Simulation summary

At the r²SCAN level, NiLi3H6 (C2/m) shows an enthalpy of formation of -0.27 eV/atom.